Calculations on orthorhombic GaTa$_2$Zr (Cmcm, orthorhombic) with r²SCAN yield an elastic constant (C11) of 184 GPa, an elastic constant (C12) of 96.1 GPa, an elastic constant (C13) of 158 GPa, an elastic constant (C22) of 292 GPa, an elastic constant (C23) of 82.3 GPa and an elastic constant (C33) of 221 GPa.
With r²SCAN, we obtain for orthorhombic Ta$_2$O$_5$ (Pbam, orthorhombic) an elastic constant (C11) of 48.0 GPa, an elastic constant (C12) of 44.8 GPa, an elastic constant (C13) of -38.8 GPa, an elastic constant (C22) of 60.4 GPa, an elastic constant (C23) of -31.4 GPa and an elastic constant (C33) of 157 GPa.
With r²SCAN, we obtain for monoclinic Mo$_2$LiSbO$_8$ (C2/c, monoclinic) an elastic constant (C44) of 34.0 GPa, an elastic constant (C55) of 50.2 GPa, an elastic constant (C66) of 45.3 GPa, an elastic constant (C15) of 5.4 GPa, an elastic constant (C25) of -3.2 GPa and an elastic constant (C35) of 2.9 GPa.
With r²SCAN, we obtain for monoclinic WVAs$_4$ (Cm, monoclinic) an elastic constant (C44) of 115 GPa, an elastic constant (C55) of 101 GPa, an elastic constant (C66) of 92.4 GPa, an elastic constant (C15) of 4.0 GPa, an elastic constant (C25) of 6.0 GPa and an elastic constant (C35) of 4.2 GPa.
Calculations on Sc2Se3 (R-3) with r²SCAN yield an elastic constant (C11) of 103 GPa, an elastic constant (C12) of 30.2 GPa, an elastic constant (C13) of 31.9 GPa, an elastic constant (C33) of 94.6 GPa, an elastic constant (C44) of 32.7 GPa and an elastic constant (C14) of -0.8 GPa.
Calculations on Dy3Mn3Ga2Si (P-62m) with r²SCAN yield an elastic constant (C11) of 134 GPa, an elastic constant (C12) of 40.2 GPa, an elastic constant (C13) of 56.2 GPa, an elastic constant (C33) of 130 GPa and an elastic constant (C44) of 78.2 GPa.
Calculations on tetragonal GaCoPt$_2$ (I4/mmm, tetragonal) with r²SCAN yield an elastic constant (C11) of 292 GPa, an elastic constant (C12) of 188 GPa, an elastic constant (C13) of 163 GPa, an elastic constant (C33) of 304 GPa, an elastic constant (C44) of 81.7 GPa and an elastic constant (C66) of 138 GPa.
Calculations on cubic SnGaRu$_2$ (Fm$\bar{3}$m, cubic) with r²SCAN yield an elastic constant (C11) of 353 GPa, an elastic constant (C12) of 137 GPa and an elastic constant (C44) of 74.8 GPa.
With r²SCAN+rVV10, we obtain for orthorhombic SnAg$_2$SrSe$_4$ (I222, orthorhombic) an elastic constant (C11) of 92.0 GPa, an elastic constant (C12) of 38.7 GPa, an elastic constant (C13) of 30.8 GPa, an elastic constant (C22) of 46.0 GPa, an elastic constant (C23) of 28.2 GPa and an elastic constant (C33) of 48.9 GPa.
With r²SCAN, we obtain for orthorhombic Al$_3$LaSrO$_7$ (Cmm2, orthorhombic) an elastic constant (C11) of 207 GPa, an elastic constant (C12) of 71.7 GPa, an elastic constant (C13) of 66.3 GPa, an elastic constant (C22) of 241 GPa, an elastic constant (C23) of 79.9 GPa and an elastic constant (C33) of 191 GPa.
With r²SCAN, we obtain for orthorhombic Er3FeGe3 (Cmcm) an elastic constant (C11) of 169 GPa, an elastic constant (C12) of 45.4 GPa, an elastic constant (C13) of 62.8 GPa, an elastic constant (C22) of 198 GPa, an elastic constant (C23) of 36.3 GPa and an elastic constant (C33) of 167 GPa.
Calculations on monoclinic BeZnSe$_2$ (Cm, monoclinic) with r²SCAN yield an elastic constant (C46) of -2.9 GPa.
With r²SCAN+rVV10, we obtain for monoclinic In$_2$BaP$_2$ (P2$_1$/m, monoclinic) an elastic constant (C11) of 80.6 GPa, an elastic constant (C12) of 40.4 GPa, an elastic constant (C13) of 27.4 GPa, an elastic constant (C22) of 105 GPa, an elastic constant (C23) of 15.1 GPa and an elastic constant (C33) of 88.8 GPa.
Calculations on monoclinic Se$_2$S (C2, monoclinic) with r²SCAN+rVV10 and r²SCAN yield an elastic constant (C11) of 22.3 GPa, an elastic constant (C12) of 6.9 GPa, an elastic constant (C13) of 18.6 GPa, an elastic constant (C22) of 19.1 GPa, an elastic constant (C23) of 18.2 GPa and an elastic constant (C33) of 96.6 GPa.
Calculations on orthorhombic Ni$_2$BaN$_4$ (Cmmm, orthorhombic) with r²SCAN yield an elastic constant (C11) of 110 GPa, an elastic constant (C12) of 51.5 GPa, an elastic constant (C13) of 17.2 GPa, an elastic constant (C22) of 69.5 GPa, an elastic constant (C23) of 26.4 GPa and an elastic constant (C33) of 673 GPa.
With r²SCAN+U, we obtain for chiolite-type Cr$_3$Na$_5$F$_{14}$ an elastic constant (C46) of -0.4 GPa.
Calculations on Ba3ScBi3 (P21/c) with r²SCAN+rVV10 yield an elastic constant (C11) of 49.8 GPa, an elastic constant (C12) of 20.8 GPa, an elastic constant (C13) of 19.2 GPa, an elastic constant (C22) of 40.5 GPa, an elastic constant (C23) of 19.6 GPa and an elastic constant (C33) of 49.2 GPa.
With r²SCAN+rVV10, we obtain for orthorhombic Ba$_5$P$_4$ (Cmce, orthorhombic) an elastic constant (C44) of 16.1 GPa, an elastic constant (C55) of 22.8 GPa and an elastic constant (C66) of 11.3 GPa.
With r²SCAN, we obtain for monoclinic MoNaSbO$_5$ (P2$_1$/c, monoclinic) an elastic constant (C11) of 78.1 GPa, an elastic constant (C12) of 34.9 GPa, an elastic constant (C13) of 29.4 GPa, an elastic constant (C22) of 57.9 GPa, an elastic constant (C23) of 23.9 GPa and an elastic constant (C33) of 69.3 GPa.
Calculations on orthorhombic SnPtEu (Pnma, orthorhombic) with r²SCAN yield an elastic constant (C44) of 41.2 GPa, an elastic constant (C55) of 24.3 GPa and an elastic constant (C66) of 30.6 GPa.
With r²SCAN+U, we obtain for monoclinic WCoCa$_2$O$_6$ (C2/m, monoclinic) an elastic constant (C11) of 258 GPa, an elastic constant (C12) of 90.3 GPa, an elastic constant (C13) of 116 GPa, an elastic constant (C22) of 249 GPa, an elastic constant (C23) of 111 GPa and an elastic constant (C33) of 264 GPa.
With r²SCAN, we obtain for BaAg2ZnSn (Imm2) an elastic constant (C44) of 24.0 GPa, an elastic constant (C55) of 29.1 GPa and an elastic constant (C66) of 9.2 GPa.
With r²SCAN, we obtain for orthorhombic AuPtMg$_4$La$_2$ (Amm2, orthorhombic) an elastic constant (C11) of 80.2 GPa, an elastic constant (C12) of 51.2 GPa, an elastic constant (C13) of 33.1 GPa, an elastic constant (C22) of 85.2 GPa, an elastic constant (C23) of 50.4 GPa and an elastic constant (C33) of 105 GPa.
With r²SCAN+U, we obtain for cubic Fe$_4$MgCu$_3$O$_{12}$ (Im$\bar{3}$, cubic) an elastic constant (C11) of 316 GPa, an elastic constant (C12) of 145 GPa and an elastic constant (C44) of 86.2 GPa.
With r²SCAN, we obtain for tetragonal AlHf$_2$ (I4/mcm, tetragonal) an elastic constant (C11) of 163 GPa, an elastic constant (C12) of 88.5 GPa, an elastic constant (C13) of 88.3 GPa, an elastic constant (C33) of 193 GPa, an elastic constant (C44) of 85.0 GPa and an elastic constant (C66) of 66.6 GPa.
With r²SCAN, we obtain for tetragonal Al$_2$ZnS$_4$ (I$\bar{4}$2m, tetragonal) an elastic constant (C11) of 80.8 GPa, an elastic constant (C12) of 51.4 GPa, an elastic constant (C13) of 35.2 GPa, an elastic constant (C33) of 76.5 GPa, an elastic constant (C44) of 39.0 GPa and an elastic constant (C66) of 57.4 GPa.
Calculations on tetragonal PdMgLaSi$_2$ (I$\bar{4}$m2, tetragonal) with r²SCAN yield an elastic constant (C11) of 164 GPa, an elastic constant (C12) of 64.8 GPa, an elastic constant (C13) of 62.9 GPa, an elastic constant (C33) of 176 GPa, an elastic constant (C44) of 79.7 GPa and an elastic constant (C66) of 61.7 GPa.
With r²SCAN, we obtain for HfTaMo6 (Amm2) an elastic constant (C44) of 70.4 GPa, an elastic constant (C55) of 133 GPa and an elastic constant (C66) of 75.5 GPa.
With r²SCAN+U, we obtain for triclinic Ni$_9$CuO$_{10}$ (P$\bar{1}$, triclinic) an elastic constant (C45) of -7.2 GPa, an elastic constant (C46) of 10.2 GPa and an elastic constant (C56) of -9.9 GPa.
Calculations on tetragonal Ir$_4$TiLa$_2$Si$_3$ (P$\bar{4}$m2, tetragonal) with r²SCAN yield an elastic constant (C11) of 257 GPa, an elastic constant (C12) of 136 GPa, an elastic constant (C13) of 127 GPa, an elastic constant (C33) of 234 GPa, an elastic constant (C44) of 69.4 GPa and an elastic constant (C66) of 82.0 GPa.
With r²SCAN, we obtain for V3MnIr4 (Cmmm) an elastic constant (C44) of 199 GPa, an elastic constant (C55) of 151 GPa and an elastic constant (C66) of 162 GPa.
Calculations on Ti5Rh6In (P2/m) with r²SCAN yield an elastic constant (C44) of 59.1 GPa, an elastic constant (C55) of 71.1 GPa, an elastic constant (C66) of 71.0 GPa, an elastic constant (C15) of -13.5 GPa, an elastic constant (C25) of 27.0 GPa and an elastic constant (C35) of -9.2 GPa.